Q: What does r2SCAN with HSE06 band edges give for O vacancy in BaAl2O4 [P6322] (site 2c at 1/3 2/3 0.25) (remark: further charges may be stable; The perfect crystal gains by a distortion that a defect or a carrier set off in another calculation, so it is probably unstable at 0 K, and these numbers are for the undistorted form)?
A: The zero phonon line (electron capture at charge +2) is 2.89 eV, the relaxation energy (electron capture at charge +2) is 1.87 eV, the mean phonon energy (electron capture at charge +2) is 34 meV, the lower bound on the Huang Rhys factor (electron capture at charge +2) is 54.4, the classical barrier to nonradiative capture (electron capture at charge +2) is 0.14 eV and the emission peak if radiative (electron capture at charge +2) is 1.02 eV.

Q: What does r2SCAN with HSE06 band edges give for Cu(i) in LiCuO [I4/mmm]?
A: The zero phonon line (hole capture at charge 0) is 1.20 eV, the relaxation energy (hole capture at charge 0) is 0.19 eV, the mean phonon energy (hole capture at charge 0) is 60 meV, the lower bound on the Huang Rhys factor (hole capture at charge 0) is 3.2, the classical barrier to nonradiative capture (hole capture at charge 0) is 1.31 eV and the emission peak if radiative (hole capture at charge 0) is 1.01 eV.

Task: estimate the r2SCAN+rVV10 shifted to the HSE06 gap result for Ba4RhNBr2 [P2/m].
Answer: theoretical onset above band gap 0.61 eV, onset of direct absorption at 10 per μm 1.66 eV, direct absorption at 589 nm 17 per μm and efficiency of an ideal solar cell 0.5 μm thick by direct absorption 13.5 %

Task: estimate the r2SCAN result for Rb2CaCd2O4 [C2/m].
Answer: isochoric specific heat at 298 K 0.399 J/(g K)

Task: estimate the AMSET (on r2SCAN's bands) result for ZnGeSe3 [I-42d] (wavelength: 470, thickness: 500, diameter: 20, bias: 1.2, gap: HSE06, bands: semilocal).
Answer: mobility of electrons in the photodiode 176.5 cm²/(V s) and mobility of holes in the photodiode 22.2 cm²/(V s)

Task: estimate the HSE06 result for Cu2Ge3O8 [C2/m].
Answer: electronic permittivity 3.88, refractive index 1.97, birefringence 0.142, reflectance below the gap 0.107 and electronic polarisability 15.7 Å³ per formula unit

Q: What does HISS give for SrMgIn3(100) surface [I-4m2] (slab thickness = 7.0 Å) (remark: doubtful: it includes the strain energy of another functional's geometry)?
A: The surface energy is 0.79 J/m².

Task: estimate the r2SCAN result for Ba2SrMg9 [R-3m].
Answer: bulk modulus 26 GPa

Q: What does r2SCAN+U give for Ba7CuFe6F34 [C2/m]?
A: The net magnetic moment is 0.19 μB per atom.

Task: estimate the r2SCAN result for Ga3AlP2SbAs [P1] (under 2 GPa pressure).
Answer: volume 22.3 Å³ per atom

Q: What does HSE06 give for the Zn(Si)–C(i) center in Si (remark: Zn_Si–C_i can rearrange into a lower defect)?
A: The transition level above valence band (-1/-2) is 1.11 eV and the transition level below conduction band (-1/-2) is 0.04 eV.

Q: What does r2SCAN give for NaN2HO6 [C2/c]?
A: The electrons per atom (filled shells, N 2p) is 1.8, the band centre from the valence band top (filled shells, N 2p) is -7.76 eV, the electrons per atom (filled shells, H 1s) is 0.5, the band centre from the valence band top (filled shells, H 1s) is -9.30 eV, the electrons per atom (filled shells, O 2p) is 4.5 and the band centre from the valence band top (filled shells, O 2p) is -3.22 eV.

Task: estimate the r2SCAN shifted to the HSE06 gap result for Ba(O2)2 [C2].
Answer: theoretical onset above band gap 0.03 eV, onset of direct absorption at 10 per μm 2.60 eV, direct absorption at 589 nm 0.00 per μm and efficiency of an ideal solar cell 0.5 μm thick by direct absorption 14.6 %

Q: What does AM05 give for LaTlSeTe [R3m]?
A: The elastic constant C13 is 23.46 GPa, the elastic constant C33 is 48.26 GPa, the elastic constant C44 is 24.27 GPa, the Poisson's ratio (Hill average) is 0.260, the longitudinal speed of sound in a polycrystal is 2.966 km/s and the transverse speed of sound in a polycrystal is 1.689 km/s.

Q: What does r2SCAN give for Mg4Co2In5 [P2/m]?
A: The states at the Fermi level is 0.41 per eV per atom.

Task: estimate the r2SCAN result for TiMo5Si2(001) surface [P-4m2] (top layer half a layer of Ti, then Mo2Si).
Answer: outer atoms move out from slab middle (Ti) -0.06 Å

Q: What does r2SCAN+rVV10 shifted to the HSE06 gap give for SrThS3 [Pnma]?
A: The onset of direct absorption at 1 per μm is 3.15 eV, the theoretical onset above band gap is 0.31 eV, the onset of direct absorption at 10 per μm is 3.58 eV, the direct absorption at 589 nm is 0.00 per μm and the efficiency of an ideal solar cell 0.5 μm thick by direct absorption is 3.0 %.

Q: What does PBEsol give for Hf8Ga2C3N3 [P-3m1]?
A: The density of states within about 0.4 eV of the Fermi level is 0.237 states/eV per atom.

Task: estimate the r2SCAN result for CsCl-type TmMg.
Answer: absorption of a small sphere in water (400 to 700 nm) 19 μm²/μm³ and absorption of a small sphere in water (700 to 1350 nm) 6.4 μm²/μm³

Q: What does r2SCAN+U give for GeVO2 [C2/m]?
A: The volume is 12.1 Å³ per atom.

Q: What does r2SCAN give for VCrMn [P4mm]?
A: The permittivity at 633 nm (ε1) is 4.6 and the permittivity at 633 nm (ε2) is 22.

Task: estimate the r2SCAN result for LaRuIn [C2/m].
Answer: interband ε2 (3 eV) 16 and interband ε2 (5 eV) 7.7

Task: estimate the r2SCAN+rVV10 result for KGdMgSe3 [Cmcm].
Answer: nearest neighbours (Mg–Se) 2.51 Å, nearest neighbours (Gd–Se) 2.90 Å and nearest neighbours (K–Se) 3.33 Å

Task: estimate the r2SCAN result for Ir7Ni2 [P-31m].
Answer: density 19.95 g/cm³, mean distance to the nearest neighbour 2.632 Å, lattice constant a 4.654 Å, lattice constant c 6.490 Å and mean distance from the Ir site to its 12 nearest neighbours 2.679 Å